Computed values

orthorhombic MgRhCuAu [Pmmm, no. 47] was studied in r2SCAN, where its average Bader charge of Mg equals 1.62 e, its average Bader charge of Rh equals -0.73 e, its average Bader charge of Cu equals 0.04 e and its average Bader charge of Au equals -0.93 e.